r²SCAN run on Lu2NiIr [Fm-3m, No. 225] finished: volume of the unit cell = 290.2 Å³, number of formula units Z = 4
DFT-LDA run on Hf2PtH2 [I4/mmm, No. 139] finished: volume of the unit cell (10 atoms) = 120.2 Å³, volume per atom = 12.02 Å³
r²SCAN run on IrPt3Si2 [P-4m2] finished: volume of the unit cell (Z = 1) = 90.84 Å³
GGA-PBEsol run on MgRu2 [Fd-3m] finished: volume of the unit cell = 374.0 Å³, number of formula units Z = 8